Calculated properties

crystal; symmetry; theory; unit cell volume (Z = 2) [Å³]
YRh₂Ge₂; I4/mmm; r²SCAN; 174.2